DFT results

We ran r²SCAN+D3(BJ) on NbCdBr4 (C2/m) and found that its unit-cell volume (12 atoms) is 325.1 Å³.
We ran r2SCAN meta-GGA on cubic K3Sr (No. 221) and found that its cell volume V (Z = 1) is 281.6 Å³.